Task: estimate the r2SCAN+D4 result for Al4GaInAs6 (#21).
Answer: unit cell volume 562.7 Å³, number of formula units Z 2 and volume per atom 23.45 Å³

Task: estimate the r2SCAN+rVV10 result for Mn3ZrS5 (C2/m).
Answer: cell volume (Z = 16) 2550 Å³

Q: What does RPBE give for PdPtCl8 (#44)?
A: The cell volume (20 atoms) is 501.1 Å³ and the volume per atom is 25.06 Å³.

Q: What does PET-OMat-S (machine-learned potential) give for discandium carbide (#166)?
A: The unit cell volume (hexagonal axes, Z = 3) is 160.2 Å³.

Q: What does GGA-PBEsol give for Fe5Co2MnPtNi (Pm)?
A: The unit cell volume is 115.1 Å³ and the number of atoms in the cell is 10.

Task: estimate the r2SCAN meta-GGA result for GaAlP2 (P3m1).
Answer: conventional cell volume 82.36 Å³, number of formula units Z 1 and volume per atom 20.59 Å³

Q: What does r2SCAN meta-GGA give for AgLi3O2 (#45)?
A: The unit cell volume (Z = 4) is 253.0 Å³.

Task: estimate the r2SCAN meta-GGA result for gray antimony (Sb).
Answer: cell volume V (hexagonal axes, 6 atoms) 189.6 Å³

Q: What does r2SCAN+rVV10 give for Fr2KErCl6 (Fm-3m)?
A: The unit-cell volume is 1351 Å³ and the number of atoms in the cell is 40.

Q: What does GGA-PBEsol give for MoNb2Ge6 (#21)?
A: The conventional cell volume is 279.6 Å³ and the number of formula units Z is 2.

Task: estimate the r2SCAN meta-GGA result for SnLa2SrO6 (#146).
Answer: unit cell volume (hexagonal axes) 471.9 Å³, number of atoms in the cell 30 and volume per atom 15.73 Å³

Q: What does rMS-RPBEl give for HgKRbTe (#216)?
A: The unit cell volume (16 atoms) is 681.1 Å³.